| Formula | Space group | Functional | Result |
|---|---|---|---|
| orthorhombic BaGa2Si4 | Fddd | DFT (r2SCAN) | conventional cell volume 1248 Å³; number of formula units Z 8; volume per atom 22.28 Å³ |
| orthorhombic perovskite BiInO3 | Pna2_1 | DFT (r2SCAN) | cell volume 283.0 Å³; number of formula units Z 4 |